DFT results

formula & symmetry & case & theory & remark & result \\
\hline
strontium thioaluminate & I422, No. 97 & +0.8% biaxial strain in the (110) plane & DFT-LDA & - & E(ε) − E(0) 0.847 meV atom⁻¹; average in-plane normal stress (+ tensile, − compressive) 0.829 GPa \\
HfAu2Cu & P4/mmm & - & mBEEF & - & volume 16.3 Å³ per atom \\
BaZn(BO3)F & P-6, No. 174 & - & DFT (r2SCAN) & - & energy spacing of the two uppermost valence bands 0.67 eV \\
BaBi2F12 & P1, No. 1 & - & r²SCAN+rVV10 & - & number of 5p electrons per barium atom in filled states 6.0; occupied Ba 5p band center relative to the valence band maximum -8.44 eV; number of 6s electrons per bismuth atom in filled states 0.9; occupied Bi 6s band center relative to the valence band maximum -7.57 eV; number of 6p electrons per bismuth atom in filled states 0.8; occupied Bi 6p band center relative to the valence band maximum -3.18 eV \\
Rb2PdICl3 & Amm2, No. 38 & - & r²SCAN with spin–orbit coupling & - & spin splitting ΔEVB 4 meV; spin-splitting coefficient αVB 0.08 eV Å; spin-orbit-induced spin splitting in the conduction band 0.00 meV; spin-splitting parameter α of the conduction band 0.05 eV Å \\
bilayer TaTe4I & - & - & r²SCAN+rVV10 & - & normal stiffness 40.2 GPa/nm; shear stiffness Ks 10.4 GPa/nm; interlayer gap between outermost atomic planes 2.348 angstrom \\
CsTa3O6(SeO3)2 & P-3m1 & O vacancy, site 6i at 0.49 0.51 0.82 & DD-RSH-CAM & further charges may be stable & trap level Et − Ev (2+/+) 3.68 eV; trap depth Ec − Et (2+/+) 2.10 eV; trap level Et − Ev (+/0) 3.70 eV; trap depth Ec − Et (+/0) 2.08 eV \\
Sr2GdRuO6 & P21/c & - & DFT (r2SCAN) & - & E_hull 0.0 meV atom⁻¹; cohesive energy of the solid 5.78 eV/atom; crystal density 6.32 g/cm3 \\